{"formula": "amorphous Zr62B38", "xc": "DFT (r2SCAN)", "remark": "a learned potential made the glass; this method failed its lab check", "total thermal conductivity k (600 K) [W/m-K]": 7.92}
{"formula": "GdCoTeO6", "sg": "P-31c", "xc": "r2SCAN+U", "energy above hull (E_hull) [meV per atom]": 0.0, "D_calc [g/cc]": 6.69, "spin-orbit-corrected formation energy per atom [eV atom⁻¹]": -2.034}